First-principles data

La₂NBr₂F (Ibam), O on the N site, at the allowed chemical potentials that minimize its formation energy
functional: r²SCAN with HSE06 band edges
remark: further charges may be stable
formation energy with Fermi level at valence band top (charge +1): -3.31 eV

cesium tantalum oxide (CsTaO₃) (R3̄)
functional: r²SCAN
lowest optical phonon at the zone centre (negative if imaginary): 67.19 cm⁻¹

TiRu4Ge3 (I4/mmm)
functional: GGA-PBEsol
volume: 13.5 Å³/atom

ordered PbGe₀.₂₅Si₁.₇₅ (P3m1), constrained to the Sn₄GeSi₇ lattice
functional: GGA-PBEsol
density of states within about 0.4 eV of the Fermi level: 0.302 states/eV per atom

Sr-Pd-Al compound Sr₃Pd₃Al₈ (Immm)
functional: r²SCAN
mean Bader basin volume (Sr): 19.4 Å³
mean Bader basin volume (Pd): 31.1 Å³
mean Bader basin volume (Al): 18.6 Å³

Mg-Pt-Ag-In compound MgPtAgIn (F4̄3m)
functional: r²SCAN
unscreened plasma energy of free electrons: 7.90 eV
lowest plasmon: 11.51 eV
plasmonic quality −ε1/ε2 at 633 nm: 1.6
sunlight absorbed by an opaque piece: 26 %
daylight through a 10 nm film: 51 %
mean interband ε2 from 800 to 2500 nm: 19

SrPbHg2O2S2 (P3m1)
functional: rVV10
hole mass (harmonic mean over directions): 0.601 m_e
shear modulus (Hill average): 15.37 GPa
Young's modulus (Hill average): 42.50 GPa
elastic constant C11: 90.15 GPa
elastic constant C12: 49.49 GPa

barium titanium niobium oxide (Ba₂TiNbO₆) (Fm3̄m)
functional: r²SCAN+U
unscreened plasma energy of free electrons: 3.29 eV
lowest plasmon: 1.49 eV
width of clear window above plasmon: 2.55 eV
sunlight absorbed by an opaque piece: 65 %
daylight through a 10 nm film: 97 %
mean interband ε2 from 800 to 2500 nm: 0.13

Ti-Nb-In compound Ti₂NbIn (P4/mmm)
functional: r²SCAN
field gradient Vzz (Ti): 0.54 ×10²¹ V/m²
field gradient's asymmetry (Ti): 0.00
quadrupole coupling size (Ti): 3.20 MHz
highest NQR line (Ti): 0.686 MHz
field gradient Vzz (Nb): 9.48 ×10²¹ V/m²
field gradient's asymmetry (Nb): 0.00

P42/mnm SnO2(100) on F-43m CdTe(110)
functional: r²SCAN+rVV10
work of separation: 0.73 J/m²
shortest distance across: 2.23 Å
interface dipole: 1.16 eV

BaPbGe2O6 (Fm-3m), on the lattice of SrPbGe2O6
functional: MACE-MPA-0 (machine-learned potential)
bulk modulus: 198 GPa

SrAgSeF (P4/nmm), free holes
functional: r²SCAN+SOC
Seebeck coefficient at 600 K (doping 1e+18 per cm³): 658 μV/K
Seebeck coefficient at 600 K (doping 1e+19 per cm³): 461 μV/K
Seebeck coefficient at 600 K (doping 1e+20 per cm³): 270 μV/K
Seebeck coefficient at 600 K (doping 1e+21 per cm³): 113 μV/K